Calculated properties

Within a learned potential, harmonic, at constant volume, on a structure that the potential relaxed and DFT didn't, Ca₈F₁₂O₃₆Si₁₇ (P2) is found to have a harmonic heat capacity at 298 K by a learned potential of 1212 J/(mol K).